wurtzite GaN (P63mc) by PBE0 -> calculated band gap 3.94 eV [lab value: band gap = 3.4 eV (wurtzite, at Γ)]